Simulation summary

Q: What does PET-OMat-S (machine-learned potential) give for Au3 Hf2 Rh1 [P4mm]?
A: The volume of the conventional unit cell (6 atoms) is 108.3 Å³.

Task: estimate the DFT (r2SCAN) result for Fe2 Na1 Si2 [I4/mmm].
Answer: unit cell volume (10 atoms) 146.5 Å³ and volume per atom 14.65 Å³

Task: estimate the hybrid DFT (HSE06) result for Al2 Mg3 S5 Se1 [R3].
Answer: cell volume (hexagonal axes) 775.8 Å³ and number of formula units Z 3

Task: estimate the DFT (r2SCAN) result for Mo6 Nb1 [Fmmm].
Answer: volume of the unit cell (Z = 4) 446.0 Å³

Q: What does PET-OMat-S (machine-learned potential) give for Pb1 Sn2 Ti3 Zr3 [P-62m]?
A: The unit cell volume (Z = 1) is 192.2 Å³ and the volume per atom is 21.36 Å³.

Task: estimate the r2SCAN+D3(BJ) result for Sn2H6Cl5SeTa [Cmc21].
Answer: cell volume (Z = 4) 1309 Å³ and volume per atom 21.82 Å³

Q: What does r2SCAN+U give for F1 Gd1 Ni12 O31 Zn7 [Cm]?
A: The unit cell volume is 1035 Å³ and the number of formula units Z is 2.

Q: What does DFT (PBEsol) give for Ti4AgGa3 [P4/mmm]?
A: The unit-cell volume is 123.1 Å³ and the number of formula units Z is 1.

Task: estimate the DFT (LDA) result for Ag1 Li1 Mo1 O4 [I-4].
Answer: volume of the conventional unit cell 203.2 Å³ and number of atoms in the cell 14

Q: What does DFT (PBEsol) give for Co1 Ir1 Sc1 Zr1 [F-43m]?
A: The conventional cell volume is 258.0 Å³ and the number of atoms in the cell is 16.

Q: What does AM05 give for Ir1 Ru1 Si4 Ti4 [C2/m]?
A: The cell volume V (20 atoms) is 289.3 Å³.

Q: What does DFT (r2SCAN) give for Ac5 N14 Th3 Ti4 [P4mm]?
A: The volume of the unit cell (26 atoms) is 408.2 Å³.